## trigonal Ti₂NbN₃ [P3̄m1, No. 164]
DFT (r2SCAN) results
volume of the unit cell: 59.40 Å³
number of formula units Z: 1

## tetragonal Ca₄GaSn [P4/mmm, No. 123]
DFT (r2SCAN) results
volume of the unit cell: 207.0 Å³
number of atoms in the cell: 6

## monoclinic FeTaO₄ (iron orthotantalate) [P2/c, No. 13]
r²SCAN+U results
volume of the unit cell: 131.3 Å³
number of formula units Z: 2

## monoclinic CaTe₂O₅ [P2₁/c, No. 14]
revPBE results
volume of the unit cell: 630.7 Å³
number of atoms in the cell: 32

## tetragonal ZrWTe₈ [P422, No. 89]
DFT (PBEsol) results
volume of the unit cell: 288.7 Å³
number of formula units Z: 1

## monoclinic Y₆CoNiTe₂ [Pm, No. 6]
MACE-MPA-0 (machine-learned potential) results
volume of the unit cell (Z = 1): 261.7 Å³

## orthorhombic CuCoPdO₄ [Imma, No. 74]
r²SCAN+U results
volume of the unit cell: 286.4 Å³
number of formula units Z: 4

## monoclinic Bi₃Sb [Pm, No. 6]
DFT (PBEsol) results
volume of the unit cell (4 atoms): 134.0 Å³

## orthorhombic ZrCuSi [Pnma, No. 62]
r²SCAN+rVV10 results
volume of the unit cell: 183.7 Å³
number of atoms in the cell: 12

## Lu2Si2O7 [C2/m]
MACE-MPA-0 (machine-learned potential) results
volume of the unit cell: 280.1 Å³
number of atoms in the cell: 22

## orthorhombic FePO₄ (ferric orthophosphate) [C222₁, No. 20]
r²SCAN+U results
volume of the unit cell (Z = 4): 371.3 Å³

## orthorhombic CrUO₄ (chromium monouranate) [Pbcn, No. 60]
r²SCAN+U results
volume of the unit cell: 294.0 Å³
number of formula units Z: 4

## cubic NaBa₄Ta₃O₁₂ [Im3̄m, No. 229]
r²SCAN+rVV10 results
volume of the unit cell: 562.1 Å³
number of formula units Z: 2

## TaNbVMo [F-43m]
DFT (r2SCAN) results
volume of the unit cell (Z = 4): 263.7 Å³

## rhombohedral GaAlP₂ [R3m, No. 160]
DFT (PBEsol) results
volume of the unit cell (hexagonal axes): 486.9 Å³
number of atoms in the cell: 24

## monoclinic NaGdHg₂O₄ [C2/c, No. 15]
DFT (r2SCAN) results
volume of the unit cell (Z = 4): 532.8 Å³

## α-tricadmium diphosphide [P4₂/nmc, No. 137]
r²SCAN-L results
volume of the unit cell: 962.8 Å³
number of formula units Z: 8

## rhombohedral Tl₂BaCaI₆ [R3, No. 146]
r²SCAN+rVV10 results
volume of the unit cell (hexagonal axes, 30 atoms): 1396 Å³
volume per atom: 46.55 Å³

## cubic Sc₂AgSn [Fm3̄m, No. 225]
DFT (LDA) results
volume of the unit cell (Z = 4): 315.2 Å³
volume per atom: 19.70 Å³

## monoclinic SnSiGeAs₄ [P2, No. 3]
SevenNet-l3i5+D3(BJ) (machine-learned potential) results
volume of the unit cell (Z = 2): 338.8 Å³

## Ag3ZrTeI5 [Cm]
r²SCAN+rVV10 results
volume of the unit cell (20 atoms): 689.4 Å³
volume per atom: 34.47 Å³

## orthorhombic Y₂AuSe [Cmcm, No. 63]
DFT (r2SCAN) results
volume of the unit cell (Z = 4): 386.6 Å³

## HfZr3Se8 [P-4m2]
PET-MAD-S 1.6 (machine-learned potential) results
volume of the unit cell: 292.6 Å³
number of formula units Z: 1

## rhombohedral SrZrO₃ (strontium zirconium trioxide) [R3̄, No. 148]
rigid-ion Morse (force field) results
volume of the unit cell (hexagonal axes, Z = 6): 463.3 Å³